First-principles data

trigonal CdZnO2 (P3m1) / SevenNet-l3i5 (machine-learned potential) / volume of the conventional unit cell 58.63 Å³ / number of formula units Z 1
CaF2-type PtAl2 / r2SCAN / conventional cell volume (Z = 4) 205.6 Å³
Ti2PtAl3 (Cmmm) / EAM (force field) (remark: doubtful: it relaxed to a cell whose proportions differ from the given one's by over 8%) / unit-cell volume (12 atoms) 197.8 Å³
Sn4Zn4Se7Te (P3m1) / PET-OMat-S (machine-learned potential) / conventional cell volume 496.3 Å³ / number of formula units Z 1 / volume per atom 31.02 Å³
orthorhombic Y3Sc2GaN6 (Pmm2) / HSE06 / unit cell volume 152.2 Å³ / number of atoms in the cell 12
KPtGe3 (I4mm) / r²SCAN+rVV10 / conventional cell volume (Z = 2) 206.0 Å³ / volume per atom 20.60 Å³
hexagonal TiNb2B6 (P6/mmm) / r2SCAN / unit-cell volume (9 atoms) 81.00 Å³ / volume per atom 9.000 Å³
rhombohedral Rb2AgInBr6 (R-3) / r²SCAN+rVV10 / unit-cell volume (hexagonal axes, 60 atoms) 1943 Å³ / volume per atom 32.39 Å³